| Crystal | Symmetry | Functional | Result |
|---|---|---|---|
| ZnHg3S2Te2 | P3m1 | vdW-DF2 | volume of the conventional unit cell 262.2 Å³; number of atoms in the cell 8; volume per atom 32.77 Å³ |
| delafossite AgScO2 | - | PET-OMAD-S (machine-learned potential) | cell volume (hexagonal axes) 162.5 Å³; number of formula units Z 3 |
| CdZnMg2S3Se | P4/mmm | AM05 | volume of the unit cell 151.0 Å³; number of atoms in the cell 8 |
| AlCo2Si | P4/mmm | PET-OMat-S (machine-learned potential) | unit-cell volume (Z = 1) 44.80 Å³; volume per atom 11.20 Å³ |
| VNbB2 | Pmc21 | HISS | volume of the unit cell 80.35 Å³; number of atoms in the cell 8 |
| Pd5YTe | P4/mmm | DFT (r2SCAN) | cell volume V 128.4 Å³; number of atoms in the cell 7; volume per atom 18.34 Å³ |
| ZrPd2Si2 | I4/mmm | HISS | unit cell volume (10 atoms) 155.9 Å³ |
| Ca2Ag2CTe | P-6m2 | PET-OMat-S (machine-learned potential) | cell volume V (Z = 1) 137.8 Å³; volume per atom 22.96 Å³ |
| FeZr3Hf3Se2 | P31m | DFT (r2SCAN) | unit cell volume (Z = 2) 341.7 Å³ |
| Sn3ZrO8 | P2 | PET-OMat-S (machine-learned potential) | conventional cell volume 149.8 Å³; number of formula units Z 1; volume per atom 12.48 Å³ |
| Tc2MoHf4ScO | P4/mmm | DFT (r2SCAN) | volume of the conventional unit cell 151.9 Å³; number of atoms in the cell 9 |
| Na2Sr9Ni4O18 | P321 | DFT (r2SCAN) | volume of the conventional unit cell 862.6 Å³; number of formula units Z 2 |